{"formula": "DyZrSb", "sg": "I4/mmm, No. 139", "xc": "r2SCAN+rVV10", "g(EF) [per eV per atom]": 0.90}
{"formula": "LaZnIn2", "sg": "Cmcm, No. 63", "xc": "r²SCAN", "g(EF) [per eV per atom]": 0.47}
{"formula": "UReB4", "sg": "Cmmm", "xc": "r²SCAN", "g(EF) [per eV per atom]": 0.33}
{"formula": "Y3Al3Sn2", "sg": "Cmcm", "xc": "r²SCAN", "g(EF) [per eV per atom]": 0.49}
{"formula": "Hf2Ir", "sg": "I4/mcm, No. 140", "xc": "r²SCAN", "g(EF) [per eV per atom]": 0.86}
{"formula": "ordered ZrAs0.75P0.25", "sg": "R-3m, No. 166", "xc": "r²SCAN", "g(EF) [per eV per atom]": 0.45}
{"formula": "Ca3Mg7Ir4", "sg": "C2/m, No. 12", "xc": "r²SCAN", "g(EF) [per eV per atom]": 0.28}
{"formula": "MnNi4Cu3", "sg": "P2/c", "xc": "r²SCAN", "g(EF) [per eV per atom]": 0.77}
{"formula": "YbPtZn", "sg": "Pnma", "xc": "r²SCAN", "g(EF) [per eV per atom]": 0.65}
{"formula": "V2Fe3Al3", "sg": "Immm, No. 71", "xc": "r²SCAN", "g(EF) [per eV per atom]": 0.50}
{"formula": "Ba3Bi2O", "sg": "Cmcm, No. 63", "xc": "r2SCAN+rVV10", "g(EF) [per eV per atom]": 0.19}
{"formula": "Am3Si4", "sg": "Immm", "xc": "r²SCAN", "g(EF) [per eV per atom]": 0.60}
{"formula": "Ta4NiB", "sg": "P4/mcc", "xc": "r²SCAN", "g(EF) [per eV per atom]": 0.45}
{"formula": "SrCoSn3", "sg": "I4mm, No. 107", "xc": "r²SCAN", "g(EF) [per eV per atom]": 0.43}
{"formula": "Y2FeCo2", "sg": "Immm", "xc": "r²SCAN", "g(EF) [per eV per atom]": 0.65}
{"formula": "GaCr2V2Se8", "sg": "Imm2", "xc": "r²SCAN", "g(EF) [per eV per atom]": 0.12}
{"formula": "Li2AuGa", "sg": "F-43m, No. 216", "xc": "r²SCAN", "g(EF) [per eV per atom]": 0.28}
{"formula": "Cu2NiSe2", "sg": "Ibam, No. 72", "xc": "r²SCAN", "g(EF) [per eV per atom]": 0.69}
{"formula": "Na4Bi3MnSe8", "sg": "R-3m, No. 166", "xc": "r2SCAN+rVV10", "g(EF) [per eV per atom]": 0.23}
{"formula": "Ca2NiPt4Sb3", "sg": "P-4m2, No. 115", "xc": "r²SCAN", "g(EF) [per eV per atom]": 0.48}
{"formula": "beta-ditantalum hydride", "xc": "r²SCAN", "g(EF) [per eV per atom]": 0.48}
{"formula": "HfNb2In", "sg": "P4/mmm, No. 123", "xc": "r²SCAN", "g(EF) [per eV per atom]": 0.97}
{"formula": "Ru3Ir", "sg": "Pmm2", "xc": "r²SCAN", "g(EF) [per eV per atom]": 0.78}
{"formula": "Ba6SbTe2I3", "sg": "C2/m, No. 12", "xc": "r2SCAN+rVV10", "g(EF) [per eV per atom]": 0.38}